First-principles data

When Cs₂BaSrH₆ (P2₁/c) is calculated with r²SCAN, the cell volume V is 503.0 Å³ and the number of atoms in the cell is 20.
We ran PET-OMat-S (machine-learned potential) on Mo₃Rh (Pm3̄n) and found that its cell volume V is 123.1 Å³, its number of formula units Z is 2 and its volume per atom is 15.38 Å³.
We ran MACE-MPA-0 (machine-learned potential) on tetragonal TiH₂ (remark: doubtful: it relaxed to a cell whose proportions differ from the given one's by over 8%) and found that its unit cell volume (6 atoms) is 42.54 Å³.
We ran PET-OMat-S+D3(BJ) (machine-learned potential) on LiHoSe₂ (R3̄m) and found that its volume of the conventional unit cell (hexagonal axes) is 261.4 Å³ and its number of atoms in the cell is 12.
We ran PBEsol on MgNi₃S₄ (P4̄3m) and found that its conventional cell volume (Z = 1) is 131.1 Å³.
We ran vdW-DF-cx on Sn₃ZnO₄ (P4mm) and found that its unit-cell volume (8 atoms) is 135.7 Å³.
We ran PBEsol on Mg2Sn2STe3 (Pmmm) and found that its cell volume V (8 atoms) is 212.9 Å³ and its volume per atom is 26.62 Å³.
We ran r²SCAN on Pt₂Al₃ (P6₃/mmc) and found that its unit-cell volume is 169.7 Å³ and its number of atoms in the cell is 10.
We ran SevenNet-0 (machine-learned potential) on Hf₆TaC₇ (R3̄m) and found that its unit cell volume (hexagonal axes) is 519.0 Å³, its number of atoms in the cell is 42 and its volume per atom is 12.36 Å³.
When Ti₂MoCu (P4/mmm) is calculated with r²SCAN, the unit cell volume is 60.23 Å³, the number of atoms in the cell is 4 and the volume per atom is 15.06 Å³.
We ran PBEsol on LaPrLi₂In₁₀ (I4/mmm) and found that its cell volume is 675.1 Å³ and its number of atoms in the cell is 28.
We ran HSE06 on HgPbSe₂ (P4̄m2) and found that its volume of the unit cell (4 atoms) is 138.4 Å³.